First-principles data

[revPBE] AlVC2 in R3m: cell volume V (hexagonal axes, 12 atoms) = 145.4 Å³, volume per atom = 12.11 Å³
[MACE-MPA-0 (machine-learned potential)] InAu3O2 in Pmma: unit cell volume (12 atoms) = 229.1 Å³
[r2SCAN] MgTh8S17 in C2/m, monoclinic: volume of the unit cell (Z = 2) = 1264 Å³, volume per atom = 24.30 Å³
[PBEsol] Al2PN in P-4m2, tetragonal: conventional cell volume = 59.79 Å³, number of atoms in the cell = 4
[optB88-vdW] GeZnSnO4 in Imma, orthorhombic: unit cell volume (28 atoms) = 376.0 Å³
[SevenNet-l3i5 (machine-learned potential)] CsNaHgF6 in P312, trigonal: cell volume V (9 atoms) = 196.0 Å³, volume per atom = 21.77 Å³
[PET-OMAD-S (machine-learned potential)] Sb4AlNAs4 in I-4: volume of the unit cell = 476.3 Å³, number of atoms in the cell = 20, volume per atom = 23.82 Å³
[HSE06] Cd4Si3GeP4As4 in P1, triclinic: unit cell volume = 365.7 Å³, number of atoms in the cell = 16